We ran GGA-PBE on Pt3In7 [Im-3m] and found that its total magnetic moment per formula unit is 0.00 μB.
We ran r²SCAN+rVV10 on Mg2ZnI6 [P-31m] and found that its total magnetic moment per formula unit is 0.00 μB.
When NiO2 (nickel dioxide) [P4_2/mnm] is calculated with r²SCAN, the total magnetic moment per formula unit is 0.40 μB.
When La2O3 (lanthanum oxide) [Pnma] is calculated with r²SCAN, the total magnetic moment per formula unit is 0.00 μB.
We ran r²SCAN on Ac1 S1 Te2 [Cmcm] and found that its total magnetic moment per formula unit is 0.00 μB.
We ran r²SCAN on Na2 Ni3 S4 [Fmmm] and found that its total magnetic moment per formula unit is 0.00 μB.
When F6 Mo1 V1 [R-3] is calculated with OFR2, the total magnetic moment per formula unit is 5.00 μB.
When MgMn4Se2Te3 [I-4m2] is calculated with HSE (remark: another spin order may be lower), the total magnetic moment per formula unit is 20.0 μB.
When Co4 Cu1 [R-3m] is calculated with r²SCAN (remark: another spin order may be lower), the total magnetic moment per formula unit is 7.20 μB.
When FeOCl [Pmmn] is calculated with vdW-DF2 (remark: in its own antiferromagnetic order), the total magnetic moment per formula unit is 0.00 μB.
We ran r²SCAN on NiPt2 [I4/mmm] and found that its total magnetic moment per formula unit is 1.73 μB.
We ran r²SCAN on As1 O4 Ta1 [Cc] and found that its total magnetic moment per formula unit is 0.00 μB.